First-principles data

lanthanum palladium oxide La2Pd2O5 [P42/m, No. 84] by r2SCAN => rms atomic displacement of lanthanum per Cartesian direction at 298 K 0.070 angstrom, rms atomic displacement of palladium per Cartesian direction at 298 K 0.063 angstrom, rms atomic displacement of oxygen per Cartesian direction at 298 K 0.078 angstrom
copper antimonide CuSb [P21/m, No. 11], at 2 GPa by r2SCAN => longest Sb bond length in the first coordination shell 2.889 angstrom, volume strain εV -2.107 %
CoN2H6Cl2 [C2/m, No. 12] by r2SCAN+U+rVV10 => Co-site Vzz 11.6 ×10²¹ V/m², Co-site field-gradient asymmetry parameter 0.52, unsigned quadrupole coupling constant (QCC) of Co 118 MHz, highest pure quadrupole resonance frequency of cobalt 24.5 MHz, Cl-site Vzz -5.76 ×10²¹ V/m², Cl-site field-gradient asymmetry parameter 0.34
Sc3Mg2Hf2 [Cmmm] by r2SCAN => shear modulus of elasticity 34.3 GPa, modulus of elasticity 86.5 GPa, lateral contraction ratio ν 0.26, ρ_calc 5.46 g/cm3, K 60.5 GPa, universal anisotropy index A^U 3.5
Re3TlS4Cl2 [P-1, No. 2] by HSE06 => calculated Eg^dir 2.61 eV, calculated Eg^SOC 2.39 eV, calculated smallest same-k valence-to-conduction gap with SOC 2.49 eV
CaGa2S4 [Fddd], N on S's site, site 32h at 0.0 0.34 0.5, in the growth that favours it most by r2SCAN with HSE06 band edges => defect formation energy at the valence band maximum (q = +1) 3.91 eV, defect formation energy at the valence band maximum (q = 0) 2.95 eV, defect formation energy at the valence band maximum (q = -1) 3.86 eV
thallium yttrium uranium telluride Tl3Y3UTe8 [R-3m, No. 166] by r2SCAN+rVV10 => μ_0M_s 0.043 T
ordered LiSr0.75Ca0.25Ga0.75Al0.25N2 [P-1, No. 2] by r2SCAN+U, at the ground state's structure => estimated energy of the trivalent cerium 5d state below the bottom of the conduction band 0.71 eV
HfTiCoRh intermetallic [F-43m, No. 216] by r2SCAN => perceptual lightness L* 74, CIE a* 2, b* (CIELAB color) 1, C* (CIELAB color) 3
Cs2RbEuF6 [P21/c] by HSE06 => calculated Eg^dir 5.30 eV
SrCaCoO4 [P-1] by r2SCAN+U => Bader volume averaged over Sr sites 17.3 Å3, Bader volume averaged over Ca sites 11.9 Å3, Bader volume averaged over Co sites 8.6 Å3, Bader volume averaged over O sites 16.3 Å3
V4Pt intermetallic [R-3m, No. 166] by AM05 => average volume per atom 13.2 Å^3/atom
ordered In0.5Ga1.5S3 [P1, No. 1] by r2SCAN+rVV10 => average volume per atom 22.5 Å^3/atom
lead tantalum oxide PbTa4O11 [P2/c, No. 13] by r2SCAN, under hydrostatic pressure => bulk modulus B under hydrostatic conditions 130 GPa
Cr3Mn intermetallic [P4/mmm, No. 123] by r2SCAN => shortest Cr–Cr distance 2.59 angstrom, shortest Cr–Mn distance 2.61 angstrom
holmium nickel arsenide Ho2NiAs2 [P63/mmc, No. 194] by r2SCAN => phonon energy at 50% accumulation of the 77 K electrical resistivity 7.5 meV